NiGeF4 (C2/c); PBE0; largest single-site spin moment (m_max): 1.790 Bohr magnetons
CuMg2WO6 (P1); r2SCAN+U; net spin moment: 0.00 μ_B/atom
TlPbCuSiO4 (P21/c); r2SCAN+U; theoretical VBM–CBM gap: 2.15 eV
Zr3Ti2Zn (P4/mmm); r2SCAN; lattice parameter a: 3.120 angstrom; lattice constant c: 12.21 angstrom; mass per unit volume: 6.074 g/cm^3; mean nearest-neighbour distance: 2.980 angstrom; minimum atomic pair distance r_min: 2.928 angstrom
Co5Ni3 (Cmmm); r2SCAN; lattice parameter a: 6.965 angstrom; b: 7.089 angstrom; lattice constant c: 3.450 angstrom
ordered YPt2Ga0.5Al1.5 (P-4m2); r2SCAN; K_0: 142 GPa
La3CuO2S3 (Pnma), S_O defect, direct coordinates 0.23 0.25 0.99, Wyckoff symbol 4c; r2SCAN with HSE06 band edges; (0/1+) level relative to the valence band maximum: 0.03 eV; (0/1+) level's depth below the conduction band minimum: 1.80 eV
BiAlSeCl4 (I-4), temp. 300 K; r2SCAN+rVV10; κ_L,a: 0.32 W/mK; κ_lat (b axis): 0.32 W/mK; κ_L along c: 0.27 W/mK